* a-LaAlO3, phosphorus atom occupying an aluminum site (P_Al): HSE06 (remark: this method failed its lab check; a learned potential made the glass) standard deviation over sites of the transition level above valence band (0/-1) 0.42 eV, standard deviation over sites of the transition level above valence band (+2/0) 0.26 eV
* Ti3TaC2As2 (P3m1): r²SCAN states at the Fermi level 0.48 per eV per atom